First-principles data

Compound  Method  Remark  Result
rhombohedral LaCuO2 (01-12) with a cubic LaPt2 (100) overlayer  r2SCAN+rVV10  this method failed a lab check: work of separation  work of separation 1.43 J/m²
Pb(111) on Nb2O5(111) (B-type pentoxide structure)  r2SCAN+rVV10  this method failed a lab check: a work of adhesion's change between two substrates  work of separation 0.41 J/m²; work of adhesion (at most twice the metal's surface energy) 0.41 J/m²; contact angle 97 degrees
hexagonal BeO (10-10) with an orthorhombic PtGe (011) overlayer  r2SCAN+rVV10  this method failed a lab check: work of separation  work of separation 0.547 J/m²
orthorhombic MgGeN2 (010) with a monoclinic AlGa3N4 (010) [wurtzite (11-20)] overlayer  r2SCAN+rVV10  -  work of separation 4.19 J/m²; shortest distance across 1.89 Å; interface dipole 0.63 eV
W (110)/ζ-Fe2N-type V2C (111)  r2SCAN+rVV10  -  work of separation 4.75 J/m²; work of adhesion (at most twice the metal's surface energy) 4.75 J/m²; contact angle 78 degrees; spacing 1.68 Å
hexagonal BN (0001) with a cubic Bi2Ru2O7 (111) overlayer  r2SCAN+rVV10  this method failed a lab check: work of separation  work of separation 0.45 J/m²
cubic MgRh2O4 (100) with an orthorhombic BaZnOS (010) overlayer  r2SCAN+rVV10  -  work of separation 1.40 J/m²; shortest distance across 2.02 Å; interface dipole -0.68 eV
cubic Cu (110) with an orthorhombic YGe (010) overlayer, lattice match 3  r2SCAN+rVV10  -  work of separation 2.58 J/m²; shortest distance across 2.27 Å; contact potential -0.0699 eV
orthorhombic NaAlF4 (010) with a rhombohedral GeSb2Te4 (0001) overlayer  r2SCAN+rVV10  -  work of separation 0.22 J/m²; shortest distance across 3.30 Å; interface dipole 0.34 eV
orthorhombic Ta3I7 (001) with a cubic MnS (100) overlayer  r2SCAN+rVV10  -  work of separation 0.24 J/m²; shortest distance across 3.02 Å; interface dipole 0.31 eV
rhombohedral Sb (0001) with a hexagonal Ta5N6 (0001) overlayer  r2SCAN+rVV10  -  work of separation 1.76 J/m²; shortest distance across 2.87 Å; contact potential -0.27 eV
Pd (111)/Ga2O3 (11−20) (corundum type)  r2SCAN+rVV10  this method failed a lab check: a work of adhesion's change between two substrates  work of separation 1.39 J/m²; work of adhesion (at most twice the metal's surface energy) 1.39 J/m²; contact angle 105 degrees